Simulation summary

When NbGe2 (Fddd) is calculated with DFT (r2SCAN), the cell volume per atom is 16.3 A^3/atom.